[HSE06 with spin–orbit coupling] ZnSe/Ge, (110) orientation, at the in-plane lattice constant of Cd0.3125Mg0.6875S (remark: this method failed a lab check: barrier for electrons): electron barrier from the first layer into the second = -0.130 eV [measured: the interface of Ge with ZnSe: conduction band offset 0.51 eV (in size, average value, amorphous and crystalline Ge, photoemission)]
[r²SCAN+U] Am5V2O12 (C2/m): net spin moment (with spin-orbit coupling) = 28.18 μB per formula unit
[r²SCAN+U] modified pyrochlore RbNiCrF6 (Imma): volume = 14.8 Å³/atom
[r²SCAN+rVV10] Bi5S7 (C2/m): mean Bader charge (Bi) = 1.30 e, mean Bader charge (S) = -0.93 e
[vdW-DF-cx] C26H16Te2 (P2/c): hole mass (harmonic mean over directions) = 2.319 m_e
[r2SCAN] ZrNbC2 (P4/mmm): permittivity at 633 nm (ε1) = 5.3, permittivity at 633 nm (ε2) = 7.5
[HSE06 with spin–orbit coupling] Sr3Lu2O6 (I4/mmm), electrons: highest power factor over relaxation time (300 K) = 4.3 ×10¹⁰ W/(m K² s), highest power factor over relaxation time (600 K) = 13 ×10¹⁰ W/(m K² s), highest power factor over relaxation time (900 K) = 25 ×10¹⁰ W/(m K² s)
[MACE-MPA-0 (machine-learned potential)] BaSr2CoSi2O8 (P-3m1): volume = 13.7 Å³/atom
[HISS] Zr4RuCu (Cmmm), under biaxial strain of -0.5% in the (100) plane: density of states within about 0.2 eV of the Fermi level = 0.488 states/eV per atom, energy relative to the unstrained cell = 0.677 meV/atom, mean in-plane stress, positive in tension = -1.117 GPa
[vdW-DF2] Rh2Co (C2/m), uniaxial [010] strain of +1.5%: computed band gap = 0.00 eV
[r²SCAN with HSE06 band edges] Li2CdSnS4 (Pmn21), Al on Sn's site: unpaired electrons (charge +1) = 0.00, unpaired electrons (charge 0) = 1, unpaired electrons (charge -1) = 0.00
[r²SCAN+rVV10 and PBEsol+U] MnGa2Te3S (P1): highest polar longitudinal frequency = 333 cm-1
[r²SCAN+rVV10] C20H20N2O6 (P-1): distance to the next valence band = 0.82 eV
[r2SCAN] Y2Pt3 (C2/m): absorption of a small sphere in water (400 to 700 nm) = 14 μm²/μm³, absorption of a small sphere in water (700 to 1350 nm) = 6.6 μm²/μm³
[r2SCAN] Ca3PN (Pnma) (remark: without LO-TO splitting): highest zone-center phonon = 503 cm-1
[PBEsol] LiPdSb (P6_3/mmc), (10-12) face: surface energy = 0.61 J/m2